Computed values

When the lanthanum aluminum silicide La<sub>2</sub>AlSi<sub>2</sub> (Pbam) is calculated with r²SCAN, the R at λ = 450 nm is 51 %, the R at λ = 550 nm is 56 %, the R at λ = 633 nm is 56 % and the R at λ = 650 nm is 55 %.